First-principles data

CuScTe2 (space group P-421m, tetragonal) was studied in MACE-MPA-0 (machine-learned potential), where its lowest zone-center optical phonon frequency (negative if imaginary) equals 34.56 1/cm. Sr4SnTe5 (space group I4/mmm) (+1.5% uniaxial strain along [001], other dimensions held) was studied in r2SCAN, where its lowest zone-center optical phonon frequency (negative if imaginary) equals -76.35 1/cm.